DFT results

When Cr$_{2}$Pb$_{3}$O$_{6}$ (space group #167) is calculated with PBE+U, the unit cell volume (hexagonal axes, Z = 6) is 980.1 Å³.
When YBa$_{2}$O$_{3}$F (space group #129) is calculated with DFT (PBEsol), the unit cell volume is 254.3 Å³, the number of atoms in the cell is 14 and the volume per atom is 18.16 Å³.
When wurtzite AlN (space group #186) is calculated with DFT (PBE), the unit cell volume (Z = 2) is 42.44 Å³ and the volume per atom is 10.61 Å³.
When CaSiO$_{3}$ (space group #167) is calculated with SevenNet-l3i5 (machine-learned potential), the unit cell volume (hexagonal axes) is 429.9 Å³ and the number of atoms in the cell is 30.
We ran r2SCAN meta-GGA on CsCoOsP2 (space group I-4m2) and found that its unit cell volume (10 atoms) is 214.6 Å³.
When BiZn$_{2}$Ba$_{4}$AsSb$_{2}$ (space group #6) is calculated with PET-MAD-S 1.6 (machine-learned potential), the unit cell volume (10 atoms) is 350.6 Å³.
When Ga2NAs (space group Pmn21) is calculated with DFT (PBEsol), the unit cell volume is 129.5 Å³ and the number of formula units Z is 2.
When MgVO$_{5}$P (space group #15) is calculated with DFT (PBE), the unit cell volume (Z = 4) is 361.0 Å³ and the volume per atom is 11.28 Å³.
We ran rMS-RPBEl on Mg$_{2}$Si$_{3}$ (space group #58) and found that its unit cell volume (Z = 2) is 194.9 Å³.
When Zn$_{4}$SnSeTe$_{4}$ (space group #160) is calculated with PET-OMAD-S (machine-learned potential), the unit cell volume (hexagonal axes, 30 atoms) is 741.7 Å³ and the volume per atom is 24.72 Å³.
When Hg$_{2}$PO$_{3}$F (space group #72) is calculated with r2SCAN+rVV10, the unit cell volume is 967.7 Å³ and the number of atoms in the cell is 56.
We ran PET-OMat-S (machine-learned potential) on Pt$_{2}$CoMn (space group #47) and found that its unit cell volume is 52.19 Å³ and its number of atoms in the cell is 4.
We ran r2SCAN meta-GGA on Ti$_{3}$N$_{2}$ (space group #164) and found that its unit cell volume is 56.30 Å³ and its number of atoms in the cell is 5.
We ran r2SCAN meta-GGA on IrAu3Zn4 (space group P4/mmm) and found that its unit cell volume is 120.4 Å³ and its number of atoms in the cell is 8.
We ran WC on Cd$_{2}$MgSe$_{3}$ (space group #164) and found that its unit cell volume is 130.4 Å³ and its number of formula units Z is 1.
We ran PBE+D3(BJ) on gray As and found that its unit cell volume (hexagonal axes) is 125.7 Å³ and its number of atoms in the cell is 6.